First-principles data

When Al2NbV2 (#12) is calculated with r2SCAN meta-GGA, the net magnetic moment is 0.00 μB/atom.
When CoGdOs (#74) is calculated with r2SCAN meta-GGA, the net magnetic moment is 1.86 μB/atom.
When Cs6Ga4PtS10 (#71) is calculated with r2SCAN meta-GGA, the net magnetic moment is 0.00 μB/atom.
We ran r2SCAN+U on potassium iron trifluoride (#65) and found that its net magnetic moment is 0.00 μB/atom.
When K2(HCO3)F·H2O (#11) is calculated with r2SCAN+rVV10, the net magnetic moment is 0.00 μB/atom.
When B4BiCr3O12 (#155) is calculated with r2SCAN+U, the net magnetic moment is 0.45 μB/atom.
When trimanganese silicide (#107) is calculated with r2SCAN meta-GGA, the net magnetic moment is 0.00 μB/atom.
We ran DFT (PBEsol) on MnZn3Pt12 (Im-3m) and found that its net magnetic moment is 0.24 μB/atom.
When HfTa2Te6 (#12) is calculated with r2SCAN+rVV10, the net magnetic moment is 0.07 μB/atom.
We ran r2SCAN meta-GGA on Al5Fe4Ru (#123) and found that its net magnetic moment is 0.00 μB/atom.
When Na2HgGeS4 (I-42m) is calculated with r2SCAN meta-GGA, the net magnetic moment is 0.00 μB/atom.
When pyrochlore Cd2O7Re2 is calculated with B3LYP (remark: in its own antiferromagnetic order), the net magnetic moment is 0.00 μB/atom.